Calculated properties

With DFT (r2SCAN), we obtain for PdCu5Ga2 in P-4m2 a total spin moment of 0.00 μB/formula unit.
With DFT (r2SCAN), we obtain for Ba4AlSi3 in C2/m a total spin moment of 0.00 μB/formula unit.
With DFT (r2SCAN), we obtain for GdTaB4 in Pbam (remark: the magnetic order is undecided) a total spin moment of 6.97 μB/formula unit.
With HSEsol, we obtain for Zn15Mg7Tl2Te24 in P1 a total spin moment of 0.00 μB/formula unit.
With hybrid DFT (HSE06), we obtain for MgCrF6 in P312 (remark: other calculations of this phase find no net moment) a total spin moment of 2.0 μB/formula unit.
Calculations on Re2OsAl4Si2 in P4/mmm with DFT (r2SCAN) yield a total spin moment of 0.00 μB/formula unit.
With PBEsol+SOC, we obtain for AlFeBi2O6 in P4/mmm (remark: another spin order may be lower) a total spin moment of 2.44 μB/formula unit.
With DFT (r2SCAN), we obtain for Ti2Ge2O7 in C2/m (remark: doubtful: it relaxed to a cell whose proportions differ from the given one's by over 8%; another spin order may be lower) a total spin moment of 2.00 μB/formula unit.
Calculations on CoCsBr3 in P63/mmc with hybrid DFT (HSE06) (remark: other calculations of this phase find no net moment) yield a total spin moment of 3.0 μB/formula unit.
Calculations on FeBiLaScO6 in R3 with PBE+U (remark: not the ground state) yield a total spin moment of 5.0 μB/formula unit.
Calculations on IrGa3Se3 in Pmn21 with r²SCAN+rVV10 yield a total spin moment of 0.00 μB/formula unit.
Calculations on SnW4Ta3CsSb2 in C2/m with r²SCAN+rVV10 yield a total spin moment of 0.00 μB/formula unit.
Calculations on Lu2Ca3Ge3O12 garnet with DFT (r2SCAN) yield a total spin moment of 0.00 μB/formula unit.
With PBE0, we obtain for antiperovskite Sr3GeO in Pnma a total spin moment of 0.00 μB/formula unit.
Calculations on NpIr2Si2 in P4/nmm with DFT (PBEsol) (remark: not the ground state) yield a total spin moment of 3.46 μB/formula unit.
Calculations on Nb2GaAgS5 in Pmn21 with r²SCAN+rVV10 yield a total spin moment of 0.00 μB/formula unit.